Sn₆SiO₈ (F4̄3m, cubic) | GGA-PBEsol | refractive index at 193 nm: 1.534 | extinction coefficient k at 193 nm: 1.302 | directionally averaged long-wavelength refractive index: 2.397 | double refraction (ne − no): 0.000